compound; space group; functional; remark; result
monoclinic Pd₈As₂Se; C2/m, #12; r2SCAN; -; "energy above the hull (EAH) 46 meV per atom; E_coh per atom 4.03 eV/atom; DOS at the Fermi level 0.53 per eV per atom; bare Sommerfeld coefficient 13.8 mJ/(mol K²); mass per unit volume 10.39 g/cm^3"
SrFe3Cl12; R3c; r²SCAN+U+rVV10; -; "energy above the hull (EAH) 121 meV per atom; DOS at the Fermi level 0.57 per eV per atom; bare Sommerfeld coefficient 21.6 mJ/(mol K²); mass per unit volume 2.22 g/cm^3"
L10 VIr; P4/mmm, #123; PBEsol+DMFT; -; γ 6.620 mJ/(mol K²)
orthorhombic CuMgVO₄; Cmcm, #63; r2SCAN; -; "phonon contribution to the entropy (T = 50 K) 12.6 J/(mol K); phonon contribution to the entropy (T = 100 K) 39.2 J/(mol K); phonon contribution to the entropy (T = 200 K) 95.9 J/(mol K); phonon contribution to the entropy (T = 298 K) 144.2 J/(mol K); phonon contribution to the entropy (T = 600 K) 247.8 J/(mol K); phonon contribution to the entropy (T = 1000 K) 332.5 J/(mol K)"
amorphous Al-doped SiO₂ (23 cation % Al); -; r²SCAN+rVV10; "a learned potential made the glass; the cells have voids"; "vibrational entropy (300 K) 1.70 k_B per atom; zero point energy EZP 102 meV per atom"
tetragonal Ta₅WMn₄; P4/mmm, #123; r2SCAN; -; "energy above the hull (EAH) 41 meV per atom; E_coh per atom 6.15 eV/atom; DOS at the Fermi level 0.51 per eV per atom; bare Sommerfeld coefficient 12.1 mJ/(mol K²); mass per unit volume 14.76 g/cm^3; E_form (SOC) -0.097 eV/atom"
orthorhombic Hf₃MoC₃N; Amm2, #38; PBEsol+DMFT; -; γ 8.176 mJ/(mol K²)
TiV2Al3; Cmmm; r2SCAN; -; "E_coh per atom 4.50 eV/atom; DOS at the Fermi level 0.48 per eV per atom; bare Sommerfeld coefficient 6.78 mJ/(mol K²); mass per unit volume 4.20 g/cm^3"
orthorhombic Co₂N; Pnnm, #58; r2SCAN; -; "specific heat capacity at 300 K 0.495 J g⁻¹ K⁻¹; electronic heat capacity 1.5 J/(mol K)"
monoclinic La₂CoGe; P2₁/m, #11; r2SCAN; -; "energy above the hull (EAH) 161 meV per atom; E_coh per atom 4.55 eV/atom; DOS at the Fermi level 0.72 per eV per atom; bare Sommerfeld coefficient 6.80 mJ/(mol K²); mass per unit volume 6.55 g/cm^3"
Tb3FeAlS7; P63; r2SCAN; -; "molar heat capacity at constant volume at 50 K 73 J/(mol K); molar heat capacity at constant volume at 100 K 162 J/(mol K); molar heat capacity at constant volume at 200 K 244 J/(mol K); molar heat capacity at constant volume at 298 K 271 J/(mol K); molar heat capacity at constant volume at 600 K 292 J/(mol K); molar heat capacity at constant volume at 1000 K 296 J/(mol K)"
CsCl-type LaTl; Pm-3m; r2SCAN; -; "energy above the hull (EAH) 0.0 meV per atom; E_coh per atom 3.54 eV/atom; DOS at the Fermi level 0.72 per eV per atom; bare Sommerfeld coefficient 3.40 mJ/(mol K²); mass per unit volume 9.06 g/cm^3; E_form (SOC) -0.594 eV/atom"
BiCu3O6; Cmmm; r²SCAN+DMFT at 600 K; -; "spectral weight on magnetic ions normalised to the total at the poorer edge of the DMFT energy gap, assigned 0 if there is no gap or a broad band sets it 0.00 %; electronic heat capacity coefficient by DMFT 31.1 mJ/(mol K²)"
tetragonal HfNi₄; P4/mmm, #123; r2SCAN; -; "energy above the hull (EAH) 45 meV per atom; E_coh per atom 5.35 eV/atom; DOS at the Fermi level 0.46 per eV per atom; bare Sommerfeld coefficient 5.35 mJ/(mol K²); mass per unit volume 11.25 g/cm^3; E_form (SOC) -0.362 eV/atom"
orthorhombic ZnTiN₂; Pna2₁, #33; r2SCAN; -; "phonon contribution to the entropy (T = 50 K) 3.6 J/(mol K); phonon contribution to the entropy (T = 100 K) 16.8 J/(mol K); phonon contribution to the entropy (T = 200 K) 46.0 J/(mol K); phonon contribution to the entropy (T = 298 K) 71.6 J/(mol K); phonon contribution to the entropy (T = 600 K) 130.0 J/(mol K); phonon contribution to the entropy (T = 1000 K) 178.4 J/(mol K)"
LaMg2Ni9; R-3m; r²SCAN+DMFT at 600 K with a fixed double counting; -; "spectral weight on magnetic ions normalised to the total at the poorer edge of the DMFT energy gap, assigned 0 if there is no gap or a broad band sets it 0.00 %; electronic heat capacity coefficient by DMFT 55.4 mJ/(mol K²)"